1. ZnGa4 (P-421c): r2SCAN PDOS(E_F) of zinc 3d orbitals per eV per atom of Zn 0.016, PDOS(E_F) of gallium 4s orbitals per eV per atom of Ga 0.090, PDOS(E_F) of gallium 4p orbitals per eV per atom of Ga 0.31